First-principles data

YNb₂B₆ (P6/mmm)
functional: r²SCAN
B–B nearest-neighbor distance: 1.75 Å
distance between the nearest niobium and boron atoms: 2.51 Å
distance between the nearest yttrium and boron atoms: 2.55 Å

BaSm₂PdO₅ (P4/mbm), at 300 K
functional: r²SCAN
phononic part of the thermal conductivity for heat flow along the crystallographic a axis: 3.0 W/(m·K)
lattice thermal conductivity along the b axis: 3.0 W/(m·K)
lattice thermal conductivity along [001]: 3.6 W/(m·K)

HfSnS₄ (P-3m1), 1 + 1 superlattice
functional: PET-MAD-S 1.6+D3(BJ) (machine-learned potential)
mean atomic volume: 22.7 Å³ per atom

KNaTl2Br4 (P2/m)
functional: MACE-MPA-0 (machine-learned potential)
lowest optical phonon frequency at Γ (imaginary shown as negative): 25.75 cm⁻¹

Sc₃InGaN₅ (Imm2), -4.5% biaxial strain in the (001) plane, other dimensions held
functional: HSE06
calculated band gap E_g: 1.84 eV

Hf₂ZrN₄ (Cmcm)
functional: r²SCAN+rVV10
modulus of rigidity: 143 GPa
elastic modulus: 361 GPa

Sc₈SnSb₅ (I-4)
functional: r²SCAN+rVV10
largest site-resolved magnetic moment: 0.42 Bohr magnetons
volume magnetization μ_0M: 0.18 T
abs(P(E_F)): 86 %
FM stabilisation energy against the most favourable competing order: 26 meV per magnetic atom

KH₃Se₂O₈ (P2₁/c), Hᵢ
functional: DD-RSH-CAM
(+/-) transition level above the valence band: 5.13 eV
(+/-) transition level below the conduction band: 4.21 eV